Simulation summary

r²SCAN+U predicts that tetragonal K2BeFeF6 (potassium beryllium iron fluoride) (I4/mmm) has a volume of the conventional unit cell (20 atoms) of 235.6 Å³.